formula	space group	method	remark	net magnetization [μB per atom]	measured
orthorhombic Os₂Ir₅Al₈	Cmmm	r2SCAN	-	0.00	-
cubic Laves phase GdPt₂	-	revPBE+D3	in its own antiferromagnetic order	0.00	saturation moment per atom = 2.26 μB
tetragonal Li₄CoFeS₄	P-42m	r2SCAN	-	0.00	-
orthorhombic FeCoB	Ima2	PBEsol+SOC	-	1.02	-
cubic Ba₂MgNpO₆	Fm-3m	r2SCAN	-	0.00	-
tetragonal Fe₇Pb	I4/mmm	HSE06	-	2.53	-
Sc3MoMn8	P1	r2SCAN	-	0.00	-
tetragonal ScMnIn₅	P4/mmm	r2SCAN	-	0.00	-